Calculated properties

[HISS] NiPrSi [P4/nmm]: density of electronic states g(E) within roughly 0.2 eV on either side of the Fermi level = 0.525 states/eV per atom, spin polarisation in the vicinity of the Fermi level = 15.80 %, maximum local spin moment = 2.044 Bohr magnetons
[vdW-DF3-opt1] SnHfO₄ [I4̄m2]: calculated Eg = 3.07 eV
[r2SCAN0] KOH [P2₁/c]: formation enthalpy = -1.44 eV per atom; vs experimental value: KOH (monoclinic, P21/m): formation enthalpy = -424.7 kJ/mol (298.15 K)
[DFT (r2SCAN)] Bi₂HoO₄Cl [P4/mmm]: second-order elastic constant C11 = 184 GPa, second-order elastic constant C12 = 99.1 GPa, second-order elastic constant C13 = 32.1 GPa, second-order elastic constant C33 = 91.5 GPa, second-order elastic constant C44 = 24.1 GPa, second-order elastic constant C66 = 94.2 GPa
[DFT (r2SCAN)] TaIrB [Pmma]: mean atomic volume = 12.4 Å^3/atom
[DFT-PBEsol] ZnNi₃ [Pm3̄m], same cell size and shape as Ni₃Al: net magnetic moment μ = 0.31 μB/atom
[r2SCAN + spin-orbit coupling] AuCo₄Zr [F4̄3m]: m_orb(Zr) for M ∥ a = -0.013 Bohr magnetons, m_orb(Co) for M ∥ a = 0.080 Bohr magnetons, m_orb(Au) for M ∥ a = -0.006 Bohr magnetons
[r2SCAN+rVV10] MgPbAg₂Cl₆ [R3]: conduction-band effective mass = 1.20 m0
[hybrid DFT (HSE06)] ZnAgPO₄ [P2₁], Vac_O, 2a site at (0.23, 0.17, 0.68) (remark: further charges may be stable): (0/+2) CTL above the VBM = 1.47 eV, (0/+2) CTL below the CBM = 2.42 eV
[DFT (r2SCAN)] AuMoTi₂ [P4/mmm] (remark: metallic, and in good metals electrons carry most of the heat): electronic thermal conductivity from the Wiedemann–Franz law at room temperature = 25 W m⁻¹ K⁻¹, bulk-to-shear modulus ratio = 3.67, longitudinal sound velocity vL = 4.82 km s⁻¹, shear-wave speed cs = 2.16 km s⁻¹, mean acoustic wave velocity = 2.43 km s⁻¹, Debye temperature θD = 286 K, amorphous limit of the lattice thermal conductivity = 0.79 W m⁻¹ K⁻¹
[DFT (r2SCAN)] Co₃MoTi₄ [P4/mmm]: mass density = 6.90 g cm⁻³
[r2SCAN+rVV10] fcc Cu (110) on top of cubic CdSe (110): minimum interfacial distance = 2.46 Å, interfacial dipole = -0.0368 eV